Computed values

Sn$_{3}$O$_{2}$F$_{2}$ (space group Cmc2$_{1}$), hydrogen interstitial
functional: r²SCAN+rVV10, against HSE06's band edges
formation energy of interstitial H⁺ with the Fermi level at the valence band maximum: 0.96 eV

alpha-CuInSe$_{2}$, hydrogen interstitial
functional: r²SCAN, against HSE06's band edges
formation energy of interstitial H⁺ with the Fermi level at the valence band maximum: 1.09 eV